First-principles data

DFT-PBEsol predicts that CoAg2Cu2 (space group I4/mmm) (-1% biaxial strain in the (001) plane) (remark: doubtful) has a magnetocrystalline anisotropy energy E_MCA (positive favors an easy axis) of 0.046 meV atom⁻¹ and a uniaxial magnetocrystalline anisotropy constant Ku (positive for easy axis) of 0.552 MJ/m³.
DFT-PBEsol gives FePt2Ga (space group P4/mmm, No. 123) (remark: doubtful) a magnetocrystalline anisotropy energy E_MCA (positive favors an easy axis) of 0.174 meV atom⁻¹ and a uniaxial magnetocrystalline anisotropy constant Ku (positive for easy axis) of 2.001 MJ/m³.